{"compound": "NiAs-type titanium monoantimonide", "method": "r²SCAN", "thermal expansion coefficient along the a axis at 300 K [ppm/°C]": 5.0, "coefficient of linear thermal expansion (CLTE) parallel to b at 300 K [ppm/°C]": 5.0, "linear thermal expansion coefficient along the c axis at 300 K [ppm/°C]": 16.9}
{"compound": "TaRu7", "space_group": "P-6m2", "method": "r²SCAN", "thermal expansion coefficient along the a axis at 300 K [ppm/°C]": 5.6, "coefficient of linear thermal expansion (CLTE) parallel to b at 300 K [ppm/°C]": 5.6, "linear thermal expansion coefficient along the c axis at 300 K [ppm/°C]": 8.7}